Simulation summary

| formula | theory | net change in energy since the start [eV] |
|---|---|---|
| Si: the Si(001) surface with 2 N and 2 H added, structure 6a4e05 | r²SCAN | -0.53 |